First-principles data

YZrRu in P6̄2m, no. 189 | r²SCAN | mean atoms-in-molecules (AIM) charge on Y 1.50 e | mean atoms-in-molecules (AIM) charge on Zr 0.99 e | mean atoms-in-molecules (AIM) charge on Ru -2.49 e
monoclinic GaTe, F(Te), 4i site at (0.04, 0, 0.33), under the growth conditions most favorable for the defect | r²SCAN+rVV10 with HSE06 band edges | defect formation energy at the valence band maximum (q = +1) 1.15 eV | defect formation energy at the valence band maximum (q = 0) 1.91 eV | defect formation energy at the valence band maximum (q = -1) 2.38 eV | defect formation energy at the valence band maximum (q = -2) 4.21 eV | defect formation energy at the valence band maximum (q = -3) 5.38 eV
CaV₂O₄ in P2₁/c, no. 14, Ca 2p XPS peak, reference: calcium, in space group 225 | r²SCAN | VBM-referenced binding energy (BE) 345.79 eV | core-level shift (CLS) -0.41 eV | initial-state contribution to the core-level shift -2.34 eV | core-level shift due to final-state effects 1.93 eV
CaIrPN in P4/nmm, no. 129 | r²SCAN | calculated band-gap energy (incl. SOC) 0.00 eV
GaAl₅As₆ in Pmm2, no. 25, +1.2% (001) biaxial strain | GFN1-xTB (tight binding) | strain energy per atom 1.472 meV/atom | average in-plane stress (tensile positive) 0.882 GPa
GaSbS in Cmc2₁, no. 36 | r²SCAN+rVV10 | Ga 4s PDOS at EF (states/eV/Ga atom) 0.006 | Ga 4p PDOS at EF (states/eV/Ga atom) 0.019 | Sb 5s PDOS at EF (states/eV/Sb atom) 0.047 | Sb 5p PDOS at EF (states/eV/Sb atom) 0.33 | S 3p PDOS at EF (states/eV/S atom) 0.015
amorphous Ta₂O₅-Ga₂O₃ (molar ratio 65:35) | r²SCAN+rVV10 (remark: a learned potential made the glass; this method failed its lab check; its conductivities tend to be low) | Allen–Feldman (AF) thermal conductivity at T = 300 K 0.637 W m-1 K-1 | α(300 K) 0.296 mm²/s
ZrCuSi in P4/nmm, no. 129 | r²SCAN | shear modulus μ 97.6 GPa | Young's modulus (Y) 242 GPa | Poisson's ratio 0.24 | theoretical density 6.50 g/cc | incompressibility K 154 GPa | elastic anisotropy index Aᵁ 0.16
Ti₂CoIrRh₂ in P2/c, no. 13 | GGA-PBEsol | average distance d_avg from Ir to the 12 nearest atoms 2.661 Å | average distance d_avg from Co to the 12 nearest atoms 2.650 Å
Fe₂Co₃, (0001) thin film, film thickness ~10 Å, {111}-oriented with respect to the parent cubic axes, Ru in place of the outermost Fe | GGA-PBEsol | WF 5.33 eV
Ga₂Al₂B₃P₇ in I4̄m2, no. 119 | r²SCAN+D3(BJ)-ATM | enthalpy of formation -0.33 eV/atom
amorphous Si₀.₃₁C₀.₂₈N₀.₁₅H₀.₂₆ (2.413 g/cm3) | r²SCAN with HSE06's shift (remark: a learned potential made the glass; this method failed a lab check: refractive index) | refractive index n at λ = 633 nm 2.306
V3Fe4 in I4/mmm | GAM (remark: doubtful: it includes the strain energy of another functional's geometry) | enthalpy of formation 0.02 eV/atom
LiBeAs in P4/nmm, no. 129 | r²SCAN | enthalpy of formation -0.58 eV/atom
K₂TiO₃ in Cmcm, no. 63, Ta(Ti) | r²SCAN with HSE06 band edges (remark: further charges may be stable) | ZPL position for hole capture by a center of charge 0 3.78 eV | lattice reorganization energy λ (h⁺ capture, initial q = 0) 1.01 eV | average phonon energy for hole capture in charge state 0 73 meV | lower bound on the electron–phonon coupling strength (Huang–Rhys S) for hole capture at defect charge 0 13.7 | ΔEb (classical, nonradiative hole capture, q = 0) 1.91 eV | PL band maximum ħω_max for radiative capture of a VBM hole in charge state 0 2.77 eV
C12H20CuN12Na2O18 in P-1 | r²SCAN+rVV10 | Weiss constant θ -0.18 K
Si₃Ge₅O₁₆ in P1, no. 1, at p = 3 GPa | r²SCAN | atomic volume 12.1 Å3/atom
cubic Ca₂Sn in Fm3̄m, no. 225 | HSE06 | calculated smallest direct band-gap energy Eg,dir 1.21 eV | calculated band-gap energy (incl. SOC) 0.93 eV | calculated direct gap Eg,dir with spin-orbit coupling included 1.11 eV; vs measured: Ca2Sn (PbCl2 type, Pnma): band gap = 0.9 eV
GeF₃ in R3̄, no. 148 | r²SCAN | electric field gradient Vzz at F 15.1 ×10²¹ V/m² | asymmetry parameter η of the F EFG tensor 0.18
Y₂FeNiSi₄ in Amm2, no. 38 | r²SCAN | theoretical density 5.12 g/cc
Ba₃NF₃ in P2₁/m, no. 11, (100)-oriented surface, F-terminated, with Ba beneath, from the bulk band edges | r²SCAN | surface ionization potential 2.31 eV
Cd₄Zn₆TeS₃Se₆ in Pm, no. 6 | r²SCAN (remark: doubtful: it includes the strain energy of another functional's geometry) | enthalpy of formation -0.78 eV/atom
AgAu₅Zn₈ in I4̄, no. 82 | r²SCAN | imaginary part of the interband dielectric function at 3 eV 7.8 | imaginary part of the interband dielectric function at 5 eV 3.5
K₂Fe(SO₄)₂·6H₂O in P2₁/c, no. 14 | r²SCAN+U | site-projected magnetic moment of Fe 3.47 Bohr magnetons
amorphous Se₃₈Te₃₃As₂₉ | r²SCAN with HSE06's shift (remark: a learned potential made the glass; this method failed a lab check: Tauc gap, between like materials) | calculated optical band gap Eg from the Tauc plot 1.004 eV
SrTa₂V₂O₁₁ in Cm, no. 8 | r²SCAN | calculated electronic band gap 3.17 eV
TlP₅ in Pmc2₁, no. 26 | DD-RSH-CAM | calculated widest DOS gap near the Fermi level EF 1.699 eV | calculated energy separation between the highest filled and lowest empty states 1.699 eV
Ni₂VO₃(PO₄) in Cm, no. 8, at T = 600 K | r²SCAN+U | third- to second-order force ratio F3/F2 in percent at classical thermal displacements 19 | four-phonon scattering as a percentage of all scattering of heat-carrying phonons 19 | off-diagonal contribution to lattice thermal conductivity in percent 30
Bi4Te3S3 in Pmn21, +2.25% shear strain between [010] and [100] | PET-OMAD-S+D3(BJ) (machine-learned potential) (remark: doubtful: it relaxed to a cell whose proportions differ from the given one's by over 8%) | min. optical phonon freq. at Γ (imag. as negative) 17.08 1/cm
TiMo₂RuN₄ in P3̄m1, no. 164, (112̄0)-oriented surface, 7.1 Å thick film | HSE06 | DOS near EF (about ±0.2 eV) 0.395 states/eV per atom
Rb₂UCl₅ in Pnma, no. 62 | r²SCAN+U | electric field gradient Vzz at Rb 1.92 ×10²¹ V/m² | asymmetry parameter η of the Rb EFG tensor 0.96 | Rb NQCC (absolute value) 6.19 MHz | position of the highest-frequency peak in the rubidium NQR spectrum 3.54 MHz
Zr4TaGa3 in I4/mcm | r²SCAN | abs(m_spin) on Zr (SOC) 0.32 Bohr magnetons